IrCuO4 (Cmmm)
functional: MACE-MPA-0 (machine-learned potential)
cell volume V: 130.5 Å³
number of formula units Z: 2
volume per atom: 10.88 Å³

WC-type molybdenum mononitride (P-6m2)
functional: PET-MAD-S 1.6 (machine-learned potential)
volume of the unit cell (Z = 1): 20.20 Å³
volume per atom: 10.10 Å³

galena (lead sulphide) (Fm-3m)
functional: DFT (LDA)
unit-cell volume (Z = 4): 196.0 Å³

zirconium germanate (I41/amd)
functional: DFT-r2SCAN
cell volume V: 283.5 Å³
number of atoms in the cell: 24
volume per atom: 11.81 Å³